Calculations on TlOF (Pbcm) with r2SCAN+rVV10 yield a conventional cell volume of 164.5 Å³ and a number of atoms in the cell of 12.